DFT results

| compound | symmetry | system | functional | result |
|---|---|---|---|---|
| LiBa2B5O10 | P21/m | - | DFT-r2SCAN | vibrational contribution to the entropy at 50 K 25 J/(mol K); vibrational contribution to the entropy at 100 K 79 J/(mol K); vibrational contribution to the entropy at 200 K 182 J/(mol K); vibrational contribution to the entropy at 298 K 272 J/(mol K); vibrational contribution to the entropy at 600 K 493 J/(mol K); vibrational contribution to the entropy at 1000 K 695 J/(mol K) |
| AlZn$_{3}$Zr$_{3}$ | #44 | - | DFT-r2SCAN | distance to the convex hull 56 meV per atom; cohesion energy 3.94 eV per atom; electronic DOS g(E$_{F}$) 0.69 per eV per atom; Sommerfeld constant without mass enhancement 11.34 mJ/(mol K²); calculated density 6.45 g/cm3 |
| Zn$_{3}$TiSc$_{2}$ | #123 | - | DFT-r2SCAN | distance to the convex hull 21 meV per atom; cohesion energy 3.20 eV per atom; electronic DOS g(E$_{F}$) 0.54 per eV per atom; Sommerfeld constant without mass enhancement 7.62 mJ/(mol K²); calculated density 5.30 g/cm3 |
| KCaNb2O6 | Cmmm | +3% shear strain between [010] and [001] | PBEsol+DMFT | linear specific heat coefficient γ 6.25 mJ/(mol K²) |
| InY$_{3}$O$_{6}$ | #206 | - | r²SCAN, harmonic | upper bound over lower bound of the lowest forbidden phonon frequency range (DFT-r2SCAN, 1 if there is none) 1.03; phonon zero-point energy computed with the r2SCAN functional 58.9 meV per atom; vibrational entropy S$_{vib}$ at 298 K (r2SCAN) 203 J/(mol K); volumetric heat capacity at 298 K in the harmonic approximation (r2SCAN) 2.31 MJ/(m³·K) |
| CuV$_{3}$ | #65 | at a pressure of 10 GPa | PBEsol+DMFT | linear specific heat coefficient γ 10.428 mJ/(mol K²) |
| MoGa2 | Cmcm | - | DFT-r2SCAN | distance to the convex hull 0.0 meV per atom; cohesion energy 3.95 eV per atom; electronic DOS g(E$_{F}$) 0.28 per eV per atom; Sommerfeld constant without mass enhancement 1.98 mJ/(mol K²); calculated density 8.64 g/cm3 |
| ordered W$_{0.5}$Mo$_{0.5}$Pt$_{2}$ | #123 | [001] axis strained by +2.4%, remaining dimensions unchanged | PBEsol+DMFT | linear specific heat coefficient γ 4.575 mJ/(mol K²) |
| BeSiS$_{3}$ | #136 | - | r²SCAN, harmonic, at constant volume | isochoric heat capacity at 298 K from r2SCAN harmonic lattice dynamics 97.5 J/(mol K) |
| Zn$_{3}$Ni$_{2}$Y$_{4}$ | #65 | double counting: fixed, bands: r2scan, kelvin: 600 | r²SCAN+DMFT at 600 K with a fixed double counting | percentage of magnetic-ion-derived states at the poorer edge of the DMFT gap E$_{g}$, reported as 0 if E$_{g}$ is zero or set by a wide band 0.00 %; electronic heat capacity coefficient by DMFT 14.58 mJ/(mol K²) |
| Ga$_{3}$Pt$_{4}$Sr$_{2}$Sb | #115 | - | DFT-r2SCAN | distance to the convex hull 34 meV per atom; cohesion energy 4.65 eV per atom; electronic DOS g(E$_{F}$) 0.36 per eV per atom; Sommerfeld constant without mass enhancement 8.5 mJ/(mol K²); calculated density 10.36 g/cm3; formation enthalpy with spin-orbit coupling -0.880 eV per atom |
| Pt$_{7}$Rh | #225 | lattice parameters set to RhLi$_{7}$ values | PBEsol+DMFT | linear specific heat coefficient γ 42.312 mJ/(mol K²) |
| Bi$_{2}$Ba$_{6}$IBr$_{3}$ | #12 | - | r²SCAN+rVV10 | distance to the convex hull 46 meV per atom; cohesion energy 3.75 eV per atom; electronic DOS g(E$_{F}$) 0.40 per eV per atom; Sommerfeld constant without mass enhancement 11.4 mJ/(mol K²); calculated density 5.50 g/cm3; formation enthalpy with spin-orbit coupling -1.708 eV per atom |
| palladium triphosphide (PdP$_{3}$) | #204 | - | DFT-r2SCAN | vibrational contribution to the entropy at 50 K 4.8 J/(mol K); vibrational contribution to the entropy at 100 K 22.4 J/(mol K); vibrational contribution to the entropy at 200 K 62.4 J/(mol K); vibrational contribution to the entropy at 298 K 94.4 J/(mol K); vibrational contribution to the entropy at 600 K 158.8 J/(mol K); vibrational contribution to the entropy at 1000 K 208.8 J/(mol K) |
| SnPdBa | #194 | - | PBEsol+DMFT | linear specific heat coefficient γ 6.576 mJ/(mol K²) |
| InMn$_{2}$O$_{4}$ | #141 | - | r²SCAN+U | distance to the convex hull 80 meV per atom; electronic DOS g(E$_{F}$) 0.36 per eV per atom; Sommerfeld constant without mass enhancement 5.88 mJ/(mol K²); calculated density 5.62 g/cm3 |
| CaBi2Ta2O9 | Cmc21 | - | DFT-r2SCAN | heat capacity at 50 K and constant volume 57 J/(mol K); heat capacity at 100 K and constant volume 132 J/(mol K); heat capacity at 200 K and constant volume 230 J/(mol K); heat capacity at 298 K and constant volume 277 J/(mol K); heat capacity at 600 K and constant volume 326 J/(mol K); heat capacity at 1000 K and constant volume 340 J/(mol K) |
| As2Te3O11 | P-1 | - | r²SCAN+rVV10 | heat capacity at 50 K and constant volume 58 J/(mol K); heat capacity at 100 K and constant volume 133 J/(mol K); heat capacity at 200 K and constant volume 237 J/(mol K); heat capacity at 298 K and constant volume 296 J/(mol K); heat capacity at 600 K and constant volume 365 J/(mol K); heat capacity at 1000 K and constant volume 386 J/(mol K) |
| Sr2PtInO6 | P21/c | - | DFT-r2SCAN | vibrational contribution to the entropy at 50 K 18 J/(mol K); vibrational contribution to the entropy at 100 K 67 J/(mol K); vibrational contribution to the entropy at 200 K 162 J/(mol K); vibrational contribution to the entropy at 298 K 238 J/(mol K); vibrational contribution to the entropy at 600 K 394 J/(mol K); vibrational contribution to the entropy at 1000 K 518 J/(mol K) |
| Er$_{3}$NdS$_{6}$ | #11 | - | DFT-r2SCAN | heat capacity at 50 K and constant volume 66 J/(mol K); heat capacity at 100 K and constant volume 144 J/(mol K); heat capacity at 200 K and constant volume 211 J/(mol K); heat capacity at 298 K and constant volume 231 J/(mol K); heat capacity at 600 K and constant volume 245 J/(mol K); heat capacity at 1000 K and constant volume 248 J/(mol K) |
| spinel Ti$_{2}$ZnO$_{4}$ | - | +2% biaxial (111) strain at constant perpendicular cell length | PBEsol+DMFT | linear specific heat coefficient γ 29.176 mJ/(mol K²) |
| Fe3Co4Rh | P4/mmm | - | DFT-r2SCAN | distance to the convex hull 34 meV per atom; cohesion energy 4.93 eV per atom; electronic DOS g(E$_{F}$) 0.72 per eV per atom; Sommerfeld constant without mass enhancement 13.52 mJ/(mol K²); calculated density 8.94 g/cm3 |
| IrRhScY | #216 | - | DFT-r2SCAN | distance to the convex hull 49 meV per atom; cohesion energy 6.13 eV per atom; electronic DOS g(E$_{F}$) 0.31 per eV per atom; Sommerfeld constant without mass enhancement 2.92 mJ/(mol K²); calculated density 9.76 g/cm3; formation enthalpy with spin-orbit coupling -0.940 eV per atom |
| NbMo | Imma | - | DFT-PBEsol | minimum optical phonon frequency ω$_{min}$ at the Γ point (imaginary modes negative) 186.9 cm-1; directionally averaged linear coefficient of thermal expansion (CTE) at 300 K 5.482 ×10⁻⁶ K⁻¹; Grüneisen constant γ at 300 K 1.591; C$_{p}$(300 K) 47.52 J/(mol K); S(298.15 K) 58.02 J/(mol K) |